First-principles data

anhydrous potassium alum (KAl(SO4)2) (R-3) by r²SCAN → unit cell volume (hexagonal axes, 36 atoms) 458.3 Å³